Calculated properties

Hf2ZrPt9 (No. 123) by r2SCAN => optical absorption per unit volume of a small spherical particle in water between 400 and 700 nm 6.7 μm²/μm³, optical absorption per unit volume of a small spherical particle in water between 700 and 1350 nm 1.2 μm²/μm³
Ho5Mg24 (No. 217) by r2SCAN => optical absorption per unit volume of a small spherical particle in water between 400 and 700 nm 14 μm²/μm³, optical absorption per unit volume of a small spherical particle in water between 700 and 1350 nm 3.5 μm²/μm³
MgZr2S4 (P2/m) by r2SCAN => optical absorption per unit volume of a small spherical particle in water between 400 and 700 nm 9.8 μm²/μm³, optical absorption per unit volume of a small spherical particle in water between 700 and 1350 nm 23 μm²/μm³
HfTi2Si2 (P4/mbm) by r2SCAN => optical absorption per unit volume of a small spherical particle in water between 400 and 700 nm 14 μm²/μm³, optical absorption per unit volume of a small spherical particle in water between 700 and 1350 nm 5.9 μm²/μm³
ZrAuGa (No. 187) by r2SCAN => optical absorption per unit volume of a small spherical particle in water between 400 and 700 nm 12 μm²/μm³, optical absorption per unit volume of a small spherical particle in water between 700 and 1350 nm 3.4 μm²/μm³
La3AgAl3Si2 (No. 189) by r2SCAN => optical absorption per unit volume of a small spherical particle in water between 400 and 700 nm 13 μm²/μm³, optical absorption per unit volume of a small spherical particle in water between 700 and 1350 nm 3.8 μm²/μm³
MgIn4GeSe8 (No. 160) by r2SCAN+rVV10 => optical absorption per unit volume of a small spherical particle in water between 400 and 700 nm 4.9 μm²/μm³, optical absorption per unit volume of a small spherical particle in water between 700 and 1350 nm 1.0 μm²/μm³
Ti3MoIr2 (No. 65) by r2SCAN => optical absorption per unit volume of a small spherical particle in water between 400 and 700 nm 9.5 μm²/μm³, optical absorption per unit volume of a small spherical particle in water between 700 and 1350 nm 2.5 μm²/μm³
BaPt5Ge3 (Cmcm) by r2SCAN => optical absorption per unit volume of a small spherical particle in water between 400 and 700 nm 17 μm²/μm³, optical absorption per unit volume of a small spherical particle in water between 700 and 1350 nm 5.5 μm²/μm³
Ta3Mo2Au (No. 123) by r2SCAN => optical absorption per unit volume of a small spherical particle in water between 400 and 700 nm 11 μm²/μm³, optical absorption per unit volume of a small spherical particle in water between 700 and 1350 nm 4.0 μm²/μm³
Sc5BSe4 (I4/m) by r2SCAN => optical absorption per unit volume of a small spherical particle in water between 400 and 700 nm 15 μm²/μm³, optical absorption per unit volume of a small spherical particle in water between 700 and 1350 nm 12 μm²/μm³
Mg3PdPt2 (No. 123) by r2SCAN => optical absorption per unit volume of a small spherical particle in water between 400 and 700 nm 20 μm²/μm³, optical absorption per unit volume of a small spherical particle in water between 700 and 1350 nm 4.3 μm²/μm³
LaIrGaN (P4/nmm) by r2SCAN => optical absorption per unit volume of a small spherical particle in water between 400 and 700 nm 14 μm²/μm³, optical absorption per unit volume of a small spherical particle in water between 700 and 1350 nm 16 μm²/μm³
Pd3Bi2Sb (No. 63) by r2SCAN => optical absorption per unit volume of a small spherical particle in water between 400 and 700 nm 20 μm²/μm³, optical absorption per unit volume of a small spherical particle in water between 700 and 1350 nm 2.7 μm²/μm³
Mg4IrPtGe2 (No. 187) by r2SCAN => optical absorption per unit volume of a small spherical particle in water between 400 and 700 nm 16 μm²/μm³, optical absorption per unit volume of a small spherical particle in water between 700 and 1350 nm 5.2 μm²/μm³
SrCu3Sn2 (No. 12) by r2SCAN => optical absorption per unit volume of a small spherical particle in water between 400 and 700 nm 19 μm²/μm³, optical absorption per unit volume of a small spherical particle in water between 700 and 1350 nm 6.9 μm²/μm³
CaY4S4 (C2/m) by r2SCAN => optical absorption per unit volume of a small spherical particle in water between 400 and 700 nm 41 μm²/μm³, optical absorption per unit volume of a small spherical particle in water between 700 and 1350 nm 8.3 μm²/μm³
Hf4GaSi (No. 124) by r2SCAN => optical absorption per unit volume of a small spherical particle in water between 400 and 700 nm 15 μm²/μm³, optical absorption per unit volume of a small spherical particle in water between 700 and 1350 nm 6.0 μm²/μm³
TiV5C6 (No. 12) by r2SCAN => optical absorption per unit volume of a small spherical particle in water between 400 and 700 nm 12 μm²/μm³, optical absorption per unit volume of a small spherical particle in water between 700 and 1350 nm 7.2 μm²/μm³
Ho4FeGa12 (No. 229) by r2SCAN => optical absorption per unit volume of a small spherical particle in water between 400 and 700 nm 11 μm²/μm³, optical absorption per unit volume of a small spherical particle in water between 700 and 1350 nm 3.7 μm²/μm³
V12Rh3Pt (Pmmm) by r2SCAN => optical absorption per unit volume of a small spherical particle in water between 400 and 700 nm 10 μm²/μm³, optical absorption per unit volume of a small spherical particle in water between 700 and 1350 nm 2.5 μm²/μm³
ScTi4Fe5 (No. 123) by r2SCAN => optical absorption per unit volume of a small spherical particle in water between 400 and 700 nm 7.1 μm²/μm³, optical absorption per unit volume of a small spherical particle in water between 700 and 1350 nm 2.3 μm²/μm³
Zr3Al3N (No. 227) by r2SCAN => optical absorption per unit volume of a small spherical particle in water between 400 and 700 nm 12 μm²/μm³, optical absorption per unit volume of a small spherical particle in water between 700 and 1350 nm 6.2 μm²/μm³
Mg14ZrSn (P-6m2) by r2SCAN => optical absorption per unit volume of a small spherical particle in water between 400 and 700 nm 10 μm²/μm³, optical absorption per unit volume of a small spherical particle in water between 700 and 1350 nm 2.5 μm²/μm³
La2CuZn2 (C2/m) by r2SCAN => optical absorption per unit volume of a small spherical particle in water between 400 and 700 nm 21 μm²/μm³, optical absorption per unit volume of a small spherical particle in water between 700 and 1350 nm 4.4 μm²/μm³
LaCuAuGa2 (No. 44) by r2SCAN => optical absorption per unit volume of a small spherical particle in water between 400 and 700 nm 22 μm²/μm³, optical absorption per unit volume of a small spherical particle in water between 700 and 1350 nm 4.5 μm²/μm³
LaCu2Al9 (No. 141) by r2SCAN => optical absorption per unit volume of a small spherical particle in water between 400 and 700 nm 9.5 μm²/μm³, optical absorption per unit volume of a small spherical particle in water between 700 and 1350 nm 1.8 μm²/μm³
LaRh2Ga (No. 59) by r2SCAN => optical absorption per unit volume of a small spherical particle in water between 400 and 700 nm 13 μm²/μm³, optical absorption per unit volume of a small spherical particle in water between 700 and 1350 nm 4.3 μm²/μm³
IrPt2Zn6 (No. 12) by r2SCAN => optical absorption per unit volume of a small spherical particle in water between 400 and 700 nm 18 μm²/μm³, optical absorption per unit volume of a small spherical particle in water between 700 and 1350 nm 4.8 μm²/μm³
Ca2Pt4SnSi3 (No. 115) by r2SCAN => optical absorption per unit volume of a small spherical particle in water between 400 and 700 nm 29 μm²/μm³, optical absorption per unit volume of a small spherical particle in water between 700 and 1350 nm 5.3 μm²/μm³
Sc3AgGa2 (P4/mmm) by r2SCAN => optical absorption per unit volume of a small spherical particle in water between 400 and 700 nm 16 μm²/μm³, optical absorption per unit volume of a small spherical particle in water between 700 and 1350 nm 4.5 μm²/μm³
Sr2CuAu4Ge3 (No. 115) by r2SCAN => optical absorption per unit volume of a small spherical particle in water between 400 and 700 nm 20 μm²/μm³, optical absorption per unit volume of a small spherical particle in water between 700 and 1350 nm 7.5 μm²/μm³